* LiCrSnS4 in Imma: r²SCAN S_vib at 50 K 11.9 J/(mol K), S_vib at 100 K 43.4 J/(mol K), S_vib at 200 K 116.2 J/(mol K), S_vib at 298 K 173.6 J/(mol K), S_vib at 600 K 287.0 J/(mol K), S_vib at 1000 K 374.5 J/(mol K)
* B2 IrAl: r²SCAN S_vib at 50 K 3.4 J/(mol K), S_vib at 100 K 14.6 J/(mol K), S_vib at 200 K 36.6 J/(mol K), S_vib at 298 K 53.2 J/(mol K), S_vib at 600 K 86.0 J/(mol K), S_vib at 1000 K 110.8 J/(mol K)
* LaAg2Si2 in I4/mmm: r²SCAN S_vib at 50 K 21.0 J/(mol K), S_vib at 100 K 63.5 J/(mol K), S_vib at 200 K 129.5 J/(mol K), S_vib at 298 K 174.5 J/(mol K), S_vib at 600 K 258.5 J/(mol K), S_vib at 1000 K 321.5 J/(mol K)
* full-Heusler Ru2ZrSn: r²SCAN S_vib at 50 K 6.8 J/(mol K), S_vib at 100 K 34.4 J/(mol K), S_vib at 200 K 86.4 J/(mol K), S_vib at 298 K 122.8 J/(mol K), S_vib at 600 K 190.0 J/(mol K), S_vib at 1000 K 240.8 J/(mol K)
* Ag3Bi3SnS8 in R-3m: r²SCAN S_vib at 50 K 108 J/(mol K), S_vib at 100 K 253 J/(mol K), S_vib at 200 K 465 J/(mol K), S_vib at 298 K 604 J/(mol K), S_vib at 600 K 858 J/(mol K), S_vib at 1000 K 1048 J/(mol K)
* Ca2Mo3O8 in P-1: r2SCAN+U S_vib at 50 K 13 J/(mol K), S_vib at 100 K 55 J/(mol K), S_vib at 200 K 153 J/(mol K), S_vib at 298 K 243 J/(mol K), S_vib at 600 K 439 J/(mol K), S_vib at 1000 K 598 J/(mol K)
* Na3Ca3AlP4 in P63mc: r²SCAN S_vib at 50 K 24 J/(mol K), S_vib at 100 K 97 J/(mol K), S_vib at 200 K 231 J/(mol K), S_vib at 298 K 327 J/(mol K), S_vib at 600 K 510 J/(mol K), S_vib at 1000 K 648 J/(mol K)
* Co2MnAl in Fm-3m: r²SCAN S_vib at 50 K 2.4 J/(mol K), S_vib at 100 K 17.6 J/(mol K), S_vib at 200 K 58.0 J/(mol K), S_vib at 298 K 90.8 J/(mol K), S_vib at 600 K 155.6 J/(mol K), S_vib at 1000 K 205.6 J/(mol K)
* Co10Ge3O16 in R-3m: r2SCAN+U S_vib at 50 K 20 J/(mol K), S_vib at 100 K 107 J/(mol K), S_vib at 200 K 331 J/(mol K), S_vib at 298 K 534 J/(mol K), S_vib at 600 K 972 J/(mol K), S_vib at 1000 K 1325 J/(mol K)
* Nd3Au3Sb4 in I-43d: r2SCAN+rVV10 S_vib at 50 K 73 J/(mol K), S_vib at 100 K 190 J/(mol K), S_vib at 200 K 345 J/(mol K), S_vib at 298 K 441 J/(mol K), S_vib at 600 K 614 J/(mol K), S_vib at 1000 K 740 J/(mol K)
* B20 RuSi: r²SCAN S_vib at 100 K 9.4 J/(mol K), S_vib at 200 K 28.8 J/(mol K), S_vib at 298 K 44.6 J/(mol K), S_vib at 600 K 76.8 J/(mol K), S_vib at 1000 K 101.6 J/(mol K)
* LiNbO3-type MgSnO3: r²SCAN S_vib at 50 K 2.5 J/(mol K), S_vib at 100 K 14.0 J/(mol K), S_vib at 200 K 47.5 J/(mol K), S_vib at 298 K 80.5 J/(mol K), S_vib at 600 K 154.0 J/(mol K), S_vib at 1000 K 214.5 J/(mol K)
* pseudowollastonite (CaSiO3) in C2/c: r²SCAN S_vib at 50 K 5.0 J/(mol K), S_vib at 100 K 21.5 J/(mol K), S_vib at 200 K 57.5 J/(mol K), S_vib at 298 K 88.5 J/(mol K), S_vib at 600 K 157.5 J/(mol K), S_vib at 1000 K 216.0 J/(mol K); vs experimental value: CaSiO3 (wollastonite, P-1): standard entropy 81.03 J/(mol K) (298 K, calorimetry)
* SnTa2O6 in C2/c: r²SCAN S_vib at 50 K 16.2 J/(mol K), S_vib at 100 K 53.1 J/(mol K), S_vib at 200 K 128.7 J/(mol K), S_vib at 298 K 192.6 J/(mol K), S_vib at 600 K 327.6 J/(mol K), S_vib at 1000 K 436.5 J/(mol K)
* perovskite NaSbO3 in Pnma: r²SCAN S_vib at 50 K 3.5 J/(mol K), S_vib at 100 K 19.0 J/(mol K), S_vib at 200 K 59.5 J/(mol K), S_vib at 298 K 94.0 J/(mol K), S_vib at 600 K 169.0 J/(mol K), S_vib at 1000 K 230.0 J/(mol K)
* Ag(O2)F in C2221: r²SCAN S_vib at 50 K 24.0 J/(mol K), S_vib at 100 K 55.2 J/(mol K), S_vib at 200 K 103.6 J/(mol K), S_vib at 298 K 136.8 J/(mol K), S_vib at 600 K 200.0 J/(mol K), S_vib at 1000 K 248.4 J/(mol K)
* Cs2LiRuCl6 in P-3m1: r2SCAN+rVV10 S_vib at 50 K 61 J/(mol K), S_vib at 100 K 148 J/(mol K), S_vib at 200 K 282 J/(mol K), S_vib at 298 K 373 J/(mol K), S_vib at 600 K 541 J/(mol K), S_vib at 1000 K 667 J/(mol K)
* Li2TeO3 in C2/c: r2SCAN+rVV10 S_vib at 50 K 9.6 J/(mol K), S_vib at 100 K 30.0 J/(mol K), S_vib at 200 K 74.4 J/(mol K), S_vib at 298 K 113.4 J/(mol K), S_vib at 600 K 201.0 J/(mol K), S_vib at 1000 K 273.6 J/(mol K)
* In3O3N in R-3m: r²SCAN S_vib at 50 K 11.2 J/(mol K), S_vib at 100 K 39.9 J/(mol K), S_vib at 200 K 100.8 J/(mol K), S_vib at 298 K 151.2 J/(mol K), S_vib at 600 K 259.0 J/(mol K), S_vib at 1000 K 344.4 J/(mol K)
* DySI in Pmmn: r2SCAN+rVV10 S_vib at 50 K 24.6 J/(mol K), S_vib at 100 K 54.0 J/(mol K), S_vib at 200 K 96.0 J/(mol K), S_vib at 298 K 123.6 J/(mol K), S_vib at 600 K 174.6 J/(mol K), S_vib at 1000 K 212.4 J/(mol K)
* NiAl3 in Pnma: r²SCAN S_vib at 50 K 3.6 J/(mol K), S_vib at 100 K 20.8 J/(mol K), S_vib at 200 K 62.8 J/(mol K), S_vib at 298 K 96.0 J/(mol K), S_vib at 600 K 161.2 J/(mol K), S_vib at 1000 K 210.8 J/(mol K); vs experimental value: standard entropy 110.7 J/(mol K) (orthorhombic, 298 K)
* C8H14O12Sr2 in P21/c: r2SCAN+rVV10 S_vib at 50 K 40 J/(mol K), S_vib at 100 K 133 J/(mol K), S_vib at 200 K 310 J/(mol K), S_vib at 298 K 457 J/(mol K), S_vib at 600 K 814 J/(mol K), S_vib at 1000 K 1152 J/(mol K)
* CrNb2O6 in P42/mnm: r2SCAN+U S_vib at 50 K 6.3 J/(mol K), S_vib at 100 K 30.6 J/(mol K), S_vib at 200 K 95.4 J/(mol K), S_vib at 298 K 155.7 J/(mol K), S_vib at 600 K 290.7 J/(mol K), S_vib at 1000 K 399.6 J/(mol K)
* Ta3AlC2 MAX phase: r²SCAN S_vib at 50 K 7.8 J/(mol K), S_vib at 100 K 35.4 J/(mol K), S_vib at 200 K 90.0 J/(mol K), S_vib at 298 K 132.0 J/(mol K), S_vib at 600 K 222.6 J/(mol K), S_vib at 1000 K 295.2 J/(mol K)
* YS2 in P21/c: r²SCAN S_vib at 50 K 6.0 J/(mol K), S_vib at 100 K 24.3 J/(mol K), S_vib at 200 K 60.0 J/(mol K), S_vib at 298 K 86.1 J/(mol K), S_vib at 600 K 135.9 J/(mol K), S_vib at 1000 K 173.4 J/(mol K)
* ordered Mg0.5Cd0.5S in R3m: r²SCAN S_vib at 50 K 8.2 J/(mol K), S_vib at 100 K 21.2 J/(mol K), S_vib at 200 K 44.4 J/(mol K), S_vib at 298 K 61.4 J/(mol K), S_vib at 600 K 94.4 J/(mol K), S_vib at 1000 K 119.4 J/(mol K)
* CrPTeS3 in C2/m: r2SCAN+rVV10 S_vib at 50 K 19.2 J/(mol K), S_vib at 100 K 55.8 J/(mol K), S_vib at 200 K 120.6 J/(mol K), S_vib at 298 K 169.8 J/(mol K), S_vib at 600 K 266.4 J/(mol K), S_vib at 1000 K 340.8 J/(mol K)
* BaSr2RhO5 in Immm: r²SCAN S_vib at 50 K 18.0 J/(mol K), S_vib at 100 K 63.0 J/(mol K), S_vib at 200 K 152.1 J/(mol K), S_vib at 298 K 223.2 J/(mol K), S_vib at 600 K 365.4 J/(mol K), S_vib at 1000 K 477.0 J/(mol K)
* barytocalcite Ba0.5Ca0.5CO3: r²SCAN S_vib at 50 K 9.5 J/(mol K), S_vib at 100 K 31.5 J/(mol K), S_vib at 200 K 71.0 J/(mol K), S_vib at 298 K 101.0 J/(mol K), S_vib at 600 K 165.5 J/(mol K), S_vib at 1000 K 222.0 J/(mol K)
* MoRu3 in Pmm2: r²SCAN S_vib at 50 K 6.0 J/(mol K), S_vib at 100 K 32.4 J/(mol K), S_vib at 200 K 84.0 J/(mol K), S_vib at 298 K 120.0 J/(mol K), S_vib at 600 K 187.2 J/(mol K), S_vib at 1000 K 238.0 J/(mol K)
* Ag2Mg2TeO6 in C2/m: r²SCAN S_vib at 50 K 25 J/(mol K), S_vib at 100 K 67 J/(mol K), S_vib at 200 K 152 J/(mol K), S_vib at 298 K 227 J/(mol K), S_vib at 600 K 390 J/(mol K), S_vib at 1000 K 524 J/(mol K)
* Y3CuSiS7 in P63: r²SCAN S_vib at 50 K 26 J/(mol K), S_vib at 100 K 97 J/(mol K), S_vib at 200 K 233 J/(mol K), S_vib at 298 K 334 J/(mol K), S_vib at 600 K 529 J/(mol K), S_vib at 1000 K 679 J/(mol K)